Computed values

| Crystal | Symmetry | Method | Remark | Result |
|---|---|---|---|---|
| Pb3SO6 | Cmcm | rev-vdW-DF2 | - | unit cell volume (Z = 4) 724.1 Å³ |
| rutile VO2 | - | DFT (PBE) | - | unit cell volume (6 atoms) 59.64 Å³ |
| G-phase Nb6Co16Ge7 | - | r2SCAN meta-GGA | - | unit cell volume (116 atoms) 1467 Å³ |
| monoclinic ordered Mg0.75Zn1.25PtO4 | No. 8 | r2SCAN meta-GGA | - | cell volume (112 atoms) 1240 Å³ |
| monoclinic Au2HgSiS3Se | No. 8 | DFT (PBEsol) | doubtful: it relaxed to a cell whose proportions differ from the given one's by over 8% | unit cell volume (16 atoms) 354.3 Å³; volume per atom 22.14 Å³ |
| orthorhombic RuNiGeSi | No. 31 | DFT (PBEsol) | - | volume of the unit cell (Z = 2) 106.1 Å³ |
| cubic ordered Cs0.75Rb0.25Au | No. 229 | DFT-LDA | - | unit-cell volume 522.3 Å³; number of atoms in the cell 16 |
| hexagonal ThSi2 | No. 191 | HSE06 hybrid DFT | - | unit cell volume (3 atoms) 60.60 Å³; volume per atom 20.20 Å³ |
| pyrite-type OsSe2 | - | SCAN | - | unit cell volume 209.3 Å³; number of atoms in the cell 12 |
| tetragonal BaPtSn2Si | No. 107 | optB86b-vdW | - | cell volume 243.5 Å³; number of atoms in the cell 10; volume per atom 24.35 Å³ |
| Li3MnSc2S6 | C2/m | r2SCAN meta-GGA | - | volume of the conventional unit cell (Z = 2) 417.1 Å³ |
| D1a WNi4 | - | DFT (PBE) | - | unit cell volume (10 atoms) 117.3 Å³; volume per atom 11.73 Å³ |
| triclinic RbPbSbBr5Cl | No. 1 | HSE06 hybrid DFT | doubtful: the cells may differ in a second way, such as a distortion that only some of them made, so their differences needn't come from the stated change | volume of the unit cell 373.1 Å³; number of formula units Z 1 |
| monoclinic SnGe2O6 | No. 5 | r2SCAN meta-GGA | - | volume of the conventional unit cell (Z = 2) 264.7 Å³ |
| monoclinic Rb4BeH6 | No. 8 | r2SCAN meta-GGA | - | unit-cell volume 474.1 Å³; number of atoms in the cell 22; volume per atom 21.55 Å³ |
| hexagonal LaNiPt3B | No. 191 | r2SCAN meta-GGA | - | unit cell volume 190.0 Å³; number of formula units Z 2 |